Simulation summary

PET-OMat-S (machine-learned potential) gives BiGaPt2Zr2 (I-42d, #122) a unit-cell volume of 520.5 Å³ and a number of atoms in the cell of 24.
r2SCAN gives Cs4Au2O (C2/m) a conventional cell volume of 534.7 Å³ and a number of atoms in the cell of 14.
r2SCAN+U predicts that Mo3Mn2O8 (P6_3mc, #186) has a unit cell volume (Z = 2) of 300.0 Å³.
PBEsol predicts that Al5NiRh6 (Cmmm, #65) has a cell volume (24 atoms) of 310.9 Å³ and a volume per atom of 12.95 Å³.